Compound & Symmetry & Method & Ratio of absorption cross-section to particle volume for a small sphere suspended in water at wavelengths of 400 to 700 nm [μm²/μm³] & Ratio of absorption cross-section to particle volume for a small sphere suspended in water at wavelengths of 700 to 1350 nm [μm²/μm³] \\
\hline
monoclinic CaY$_{5}$Te$_{6}$ & C2/m, no. 12 & r2SCAN+rVV10 & 20 & 24 \\
orthorhombic La$_{2}$Te$_{5}$ & Cmcm, no. 63 & r2SCAN+rVV10 & 22 & 4.2 \\
trigonal MgPd$_{6}$Cu$_{2}$ & P$\bar{3}$m1, no. 164 & r²SCAN & 20 & 4.3 \\
rhombohedral LaSc$_{2}$Cu$_{4}$Al & R$\bar{3}$m, no. 166 & r²SCAN & 25 & 4.2 \\
Ru2FeSi & P4/mmm & r²SCAN & 10 & 5.1 \\
orthorhombic Zr$_{6}$RuN$_{4}$ & Cmcm, no. 63 & r²SCAN & 21 & 4.7 \\
tetragonal AgAu$_{5}$Bi & P4/mmm, no. 123 & r²SCAN & 21 & 2.9 \\
hexagonal SrIrAl$_{9}$ & P6$_{3}$/mmc, no. 194 & r²SCAN & 10 & 3.5 \\
orthorhombic SnIrO$_{4}$ & Cmmm, no. 65 & r²SCAN & 3.9 & 8.8 \\
MgAg7Ga2Sn2 & Cmmm & r²SCAN & 13 & 2.8 \\
tetragonal CaIn$_{2}$Ga & I4/mmm, no. 139 & r²SCAN & 12 & 2.3 \\
tetragonal La$_{4}$Cu$_{3}$O$_{4}$Se$_{4}$ & I$\bar{4}$2m, no. 121 & r²SCAN & 1.9 & 1.3 \\
monoclinic La$_{2}$YHfP$_{4}$ & P2/m, no. 10 & r²SCAN & 11 & 7.8 \\
hexagonal Y$_{3}$Ni$_{2}$In$_{3}$ & P$\bar{6}$2m, no. 189 & r²SCAN & 19 & 5.3 \\
trigonal NiRh$_{2}$Zn$_{3}$ & P$\bar{3}$m1, no. 164 & r²SCAN & 19 & 6.4 \\
hexagonal HfNbCAs & P$\bar{6}$m2, no. 187 & r²SCAN & 14 & 4.1 \\
tetragonal ScTiCu$_{4}$Al$_{2}$ & P4/mmm, no. 123 & r²SCAN & 16 & 6.5 \\
LaCo2Al9 & P6/mmm & r²SCAN & 12 & 2.6 \\
monoclinic Tb$_{2}$Rh$_{3}$Si$_{5}$ & C2/c, no. 15 & r²SCAN & 14 & 6.0 \\
orthorhombic Zr$_{3}$NbN$_{3}$ & Cmcm, no. 63 & r²SCAN & 17 & 5.9 \\
rhombohedral Ca$_{2}$PdGa & R3m, no. 160 & r2SCAN+rVV10 & 52 & 7.2 \\
hexagonal LaRu$_{2}$Zn$_{3}$ & P6/mmm, no. 191 & r²SCAN & 17 & 3.5 \\
LaPd2Al2 & I4/mmm & r²SCAN & 36 & 3.9 \\
orthorhombic SrZnIn$_{3}$ & Cmcm, no. 63 & r²SCAN & 11 & 4.5 \\
cubic SrLaAg$_{2}$ & Fm$\bar{3}$m, no. 225 & r²SCAN & 30 & 12 \\
tetragonal ZrPd$_{4}$Zn$_{5}$ & P4/mmm, no. 123 & r²SCAN & 26 & 3.7 \\
tetragonal Sc$_{2}$Ir$_{5}$ZnSi$_{2}$ & P4/mbm, no. 127 & r²SCAN & 15 & 3.7 \\
MgZrCu & P-62m & r²SCAN & 21 & 4.0 \\
cubic IrPdIn$_{2}$ & Fm$\bar{3}$m, no. 225 & r²SCAN & 25 & 7.1 \\
Ca2CuAuP2 & P-6m2 & r²SCAN & 10 & 1.2 \\
monoclinic CaAu$_{2}$Ga$_{3}$ & C2/m, no. 12 & r²SCAN & 15 & 3.9 \\
orthorhombic CaLaPd$_{2}$Al$_{4}$ & Amm2, no. 38 & r²SCAN & 19 & 7.0 \\